{"formula": "ScInO", "sg": "R-3m", "xc": "r2SCAN meta-GGA", "Sc 3d projected DOS at the Fermi level (states/eV per Sc atom)": 0.53, "In 5s projected DOS at the Fermi level (states/eV per In atom)": 0.10, "In 5p projected DOS at the Fermi level (states/eV per In atom)": 0.57, "O 2p projected DOS at the Fermi level (states/eV per O atom)": 0.031}